First-principles data

Formula  Symmetry  System  Theory  Λ_median of heat-carrying phonons [nm]  Median velocity of the phonons responsible for heat conduction [km s⁻¹]  Median relaxation time of heat-carrying phonons [ps]
KPdPS4  P42/mnm, tetragonal  at 300 K  r²SCAN+rVV10  6.0  2.8  1.8
Yb2CuGe4O12  P-1, triclinic  at 600 K  r²SCAN  14  2.6  4.8
MgGa2O4  P4122  at 600 K  r²SCAN  98  4.5  17
CdGaAsS  R3m, rhombohedral  at 600 K  r²SCAN  45  2.3  23
Ag2BeGeS4  I-4, tetragonal  at 300 K  r²SCAN  13  1.6  7.8
ordered W0.75Mo0.25Se2  P-6m2, hexagonal  at 300 K  r²SCAN+rVV10  140  2.6  48
ZnCrO4 (zinc chromate)  Cmcm, orthorhombic  at 300 K  r²SCAN  18  2.9  5.5
BaCo2(PO4)2  R-3, rhombohedral  at 600 K  r²SCAN+U  5.9  2.7  2.4
Ag2Sc2TiS6  P-31m, trigonal  at 300 K  r²SCAN  1.8  2.4  0.70
Sr2SnO4  Pbam  at 600 K  r²SCAN  25  3.0  7.1
P2Se  P21/m, monoclinic  at 300 K  r²SCAN+rVV10  38  2.5  13
Mn4Nb2O9  P-3c1, trigonal  at 600 K  r²SCAN+U  11  3.0  2.4
LaOSe  Cmce, orthorhombic  at 600 K  r²SCAN  3.3  2.4  1.3
pyrochlore Tl2Pt2O7  -  at 600 K  r²SCAN  38  2.7  15
AcTiAsO2  Cmcm, orthorhombic  at 300 K  r²SCAN  16  2.6  6.9
Ba3Al2P4  Pnma, orthorhombic  at 300 K  r²SCAN+rVV10  55  2.3  23